Within PBEsol, harmonic, at constant volume, orthorhombic SmRuGe (space group Pnma) is found to have a constant-volume heat capacity at 298 K (PBEsol, harmonic approximation) of 71.4 J/(mol K).
hexagonal CaCdPb (space group P-62m) was studied in PET-OMAD, quasi-harmonic to first order, at constant pressure (on a structure that the potential relaxed and DFT didn't), where its C_p at room temperature (MLIP) equals 74.7 J/(mol K).
Within a learned potential, harmonic, at constant volume, on a structure that the potential relaxed and DFT didn't, CsWO4H (space group P21/c) is found to have a harmonic heat capacity at 298 K by a learned potential of 122.5 J/(mol K).
Mg2AgPdSb2 (space group P-4m2) was studied in GGA-PBEsol, where its coefficient of linear expansion at room temperature averaged over the three principal axes equals 14.20 ppm/°C, its Grüneisen coefficient at a temperature of 300 K equals 1.765, its molar heat capacity at constant pressure and 300 K equals 147.30 J/(mol K) and its S(298.15 K) equals 220.98 J/(mol K).
GdPd6Ag (space group Fm-3m) was studied in PBEsol, harmonic, where its edge ratio ν_high/ν_low of the lowest-frequency vibrational band gap calculated with PBEsol (1 if no gap opens) equals 1, its E_ZPE from PBEsol phonons equals 23.5 meV per atom and its phonon entropy at 298 K calculated with the PBEsol functional equals 313.6 J/(mol K).
rhombohedral KPd3TlS2 (space group R-3m) was studied in PET-OMAD, quasi-harmonic to first order, at constant pressure (on a structure that the potential relaxed and DFT didn't), where its C_p at room temperature (MLIP) equals 169.4 J/(mol K).
hexagonal MoCrC2 (space group P-6m2) was studied in PBEsol, quasi-harmonic to first order, at constant pressure, where its isobaric heat capacity C_p at room temperature (PBEsol) equals 68.8 J/(mol K).
Within PET-OMAD-S (machine-learned potential), rock salt titanium mononitride (TiN) (space group Fm-3m) (at 7.5 GPa) is found to have a coefficient of linear expansion at room temperature averaged over the three principal axes of 5.007 ppm/°C, a Grüneisen coefficient at a temperature of 300 K of 1.334, a molar heat capacity at constant pressure and 300 K of 36.08 J/(mol K) and a S(298.15 K) of 29.40 J/(mol K). In experiments on TiN (Fm-3m) at ambient pressure, the linear thermal expansion coefficient is 9.3 10⁻⁶/K (293 to 1273 K) and the heat capacity is 8.86 cal/(mol K) (298.15 K, low-temperature calorimetry). In experiments on TiN (cubic, Fm-3m) at ambient pressure, the standard entropy is 30 J/(mol K) (298 K).
Within r2SCAN, harmonic, at constant volume, hexagonal cesium magnesium tribromide (CsMgBr3) (space group P6_3/mmc) is found to have a r²SCAN-calculated harmonic lattice heat capacity C_v at 298 K of 120.5 J/(mol K).
rock salt yttrium monoarsenide (YAs) (space group Fm-3m) was studied in PET-OMAD-S (machine-learned potential), where its coefficient of linear expansion at room temperature averaged over the three principal axes equals 8.870 ppm/°C, its Grüneisen coefficient at a temperature of 300 K equals 1.364, its molar heat capacity at constant pressure and 300 K equals 48.10 J/(mol K) and its S(298.15 K) equals 68.22 J/(mol K).
Within PBEsol, harmonic, orthorhombic Ag5BiSe4 (space group Cmc2_1) is found to have an edge ratio ν_high/ν_low of the lowest-frequency vibrational band gap calculated with PBEsol (1 if no gap opens) of 1, an E_ZPE from PBEsol phonons of 18.3 meV per atom and a phonon entropy at 298 K calculated with the PBEsol functional of 491 J/(mol K).
Within PET-OMAD-S (machine-learned potential), tetragonal In2PN (space group P-4m2) is found to have a minimum optical phonon frequency ω_min at the Γ point (imaginary modes negative) of 89.88 cm^-1, a coefficient of linear expansion at room temperature averaged over the three principal axes of 5.188 ppm/°C, a Grüneisen coefficient at a temperature of 300 K of 0.795, a molar heat capacity at constant pressure and 300 K of 86.04 J/(mol K) and a S(298.15 K) of 111.72 J/(mol K).
Within PBEsol, harmonic, trigonal AgBiSnSe3 (space group P3m1) (element: Ag) is found to have an edge ratio ν_high/ν_low of the lowest-frequency vibrational band gap calculated with PBEsol (1 if no gap opens) of 1, an E_ZPE from PBEsol phonons of 17.1 meV per atom, a phonon entropy at 298 K calculated with the PBEsol functional of 284.4 J/(mol K), a mean vibration frequency ⟨ω⟩ of silver atoms with the PBEsol functional of 72 cm^-1, a mean force constant of Ag (PBEsol) of 36 N/m and a 1D u_rms (Ag, 0 K, PBEsol) of 0.0494 Å.
Within GGA-PBEsol, tetragonal barium copper sulfide fluoride (BaCuSF) (space group P4/nmm) is found to have a minimum optical phonon frequency ω_min at the Γ point (imaginary modes negative) of 54.51 cm^-1, a coefficient of linear expansion at room temperature averaged over the three principal axes of 21.51 ppm/°C, a Grüneisen coefficient at a temperature of 300 K of 2.077, a molar heat capacity at constant pressure and 300 K of 97.52 J/(mol K) and a S(298.15 K) of 140.76 J/(mol K).
orthorhombic TaNbSn (space group Cmcm) was studied in a learned potential, quasi-harmonic to first order, at constant pressure, on a structure that the potential relaxed and DFT didn't, where its C_p at room temperature (MLIP) equals 72.3 J/(mol K).
Within a learned potential, harmonic, at constant volume, on a structure that the potential relaxed and DFT didn't, PdCuH (space group P213) (element: H) is found to have a harmonic heat capacity at 298 K by a learned potential of 59.4 J/(mol K).
tetragonal K4Li4Te3S (space group I4mm) was studied in GGA-PBEsol, where its average high-frequency dielectric constant equals 4.406, its coefficient of linear expansion at room temperature averaged over the three principal axes equals 31.50 ppm/°C, its Grüneisen coefficient at a temperature of 300 K equals 1.381, its molar heat capacity at constant pressure and 300 K equals 290.3 J/(mol K), its S(298.15 K) equals 437.9 J/(mol K) and its n_avg (long-wavelength limit, mean over directions) equals 2.099.
Within GGA-PBEsol, C15 SrPd2 is found to have a minimum optical phonon frequency ω_min at the Γ point (imaginary modes negative) of 80.92 cm^-1, a coefficient of linear expansion at room temperature averaged over the three principal axes of 12.62 ppm/°C, a Grüneisen coefficient at a temperature of 300 K of 1.782, a molar heat capacity at constant pressure and 300 K of 75.00 J/(mol K) and a S(298.15 K) of 120.84 J/(mol K).
trigonal ZrSiC2 (space group P3m1) was studied in GGA-PBEsol, where its minimum optical phonon frequency ω_min at the Γ point (imaginary modes negative) equals 165.5 cm^-1, its coefficient of linear expansion at room temperature averaged over the three principal axes equals 3.007 ppm/°C, its α_⊥c(300 K) equals 6.207 ppm/°C, its α_c at room temperature equals -3.392 ppm/°C, its Grüneisen coefficient at a temperature of 300 K equals 0.688 and its molar heat capacity at constant pressure and 300 K equals 68.68 J/(mol K).
Within r2SCAN, quasi-harmonic to first order, at constant pressure, tetragonal Th3Si2 (space group P4/mbm) is found to have a C_p(300 K) from r2SCAN of 122.0 J/(mol K).
hexagonal K6HgTeSe3 (space group P6_3mc) (element: K) was studied in r2SCAN+rVV10, harmonic, where its ratio of upper to lower edge energy of the lowest-energy phonon gap with the r2SCAN meta-GGA (taken as 1 if gapless) equals 1, its r2SCAN zero-point vibrational energy equals 18.7 meV per atom, its DFT (r2SCAN) vibrational entropy at T = 298 K equals 503 J/(mol K), its average vibrational frequency of K (r2SCAN) equals 109 cm^-1, its average K force constant (r2SCAN+vdW) equals 30 N/m and its 1D u_rms(K) at 0 K (r2SCAN) equals 0.068 Å.
AlB2-type HfB2 (space group P6/mmm) (at 5 GPa) was studied in PET-OMAD-S (machine-learned potential), where its S(298.15 K) equals 44.64 J/(mol K). Experimentally, HfB2 (P6/mmm) at ambient pressure has a standard entropy of 10.2 cal/(mol K) (298 K).
wurtzite boron monophosphide (BP) (at 16 GPa) was studied in LDA, where its S(298.15 K) equals 18.374 J/(mol K). As measured, BP (cubic, F-43m) at ambient pressure has a standard entropy of 6.4 cal/(mol K) (298 K).
Within PET-OMAD-S (machine-learned potential), γ''-NbNi3 is found to have a S(298.15 K) of 114.20 J/(mol K).